{"compound": "monoclinic CsNa2TlCl4 (cesium sodium thallium chloride)", "space_group": "P2/m, #10", "method": "PET-OMat-S (machine-learned potential)", "unit cell volume [Å³]": 244.1, "number of formula units Z": 1, "volume per atom [Å³]": 30.51}
{"compound": "Cr4GeS8", "space_group": "F-43m", "method": "r2SCAN", "unit cell volume [Å³]": 960.4, "number of atoms in the cell": 52}
{"compound": "orthorhombic CsGeI2Br", "space_group": "Pmmm, #47", "method": "PBE", "unit cell volume [Å³]": 203.3, "number of formula units Z": 1, "volume per atom [Å³]": 40.67}
{"compound": "trigonal Y2CClF", "space_group": "P3m1, #156", "method": "r2SCAN+rVV10", "unit cell volume (Z = 1) [Å³]": 89.60, "volume per atom [Å³]": 17.92}
{"compound": "hexagonal RbAu2 intermetallic", "space_group": "P6/mmm, #191", "method": "r2SCAN", "unit cell volume [Å³]": 91.35, "number of atoms in the cell": 3}
{"compound": "triclinic Cu3O3F", "space_group": "P-1, #2", "method": "r2SCAN", "unit cell volume (14 atoms) [Å³]": 146.3, "volume per atom [Å³]": 10.45}
{"compound": "monoclinic Cu2In2TeS3", "space_group": "C2, #5", "method": "r2SCAN+rVV10", "unit cell volume [Å³]": 366.7, "number of formula units Z": 2}
{"compound": "tetragonal LaLu2Zn intermetallic", "space_group": "P4mm, #99", "method": "PBEsol", "unit cell volume [Å³]": 104.3, "number of atoms in the cell": 4, "volume per atom [Å³]": 26.07}
{"compound": "monoclinic BaSF", "space_group": "C2/m, #12", "method": "PBEsol", "unit cell volume [Å³]": 262.6, "number of formula units Z": 4}
{"compound": "Ca2Ge4AsP3", "space_group": "Pm", "method": "LDA", "unit cell volume [Å³]": 201.1, "number of formula units Z": 1, "volume per atom [Å³]": 20.11}
{"compound": "tetragonal NdCo9Ga4 intermetallic", "space_group": "I4/mcm, #140", "method": "PBE", "unit cell volume (56 atoms) [Å³]": 746.5}
{"compound": "Nb2CSn MAX phase", "method": "r2SCAN", "unit cell volume [Å³]": 127.3, "number of atoms in the cell": 8}
{"compound": "PtPd2", "space_group": "Cmcm", "method": "PET-OMat-S (machine-learned potential)", "unit cell volume (12 atoms) [Å³]": 184.1}
{"compound": "trigonal Cu2AlGaO4 (copper aluminum gallium oxide)", "space_group": "P-3m1, #164", "method": "PBE", "unit cell volume (8 atoms) [Å³]": 86.98, "volume per atom [Å³]": 10.87}
{"compound": "orthorhombic strontium lutetium oxide (SrLu2O4)", "space_group": "Pnma, #62", "method": "r2SCAN", "unit cell volume [Å³]": 389.2, "number of atoms in the cell": 28}
{"compound": "orthorhombic AuPAsI", "space_group": "Pmm2, #25", "method": "PBEsol", "remark": "doubtful", "unit cell volume [Å³]": 91.98, "number of formula units Z": 1}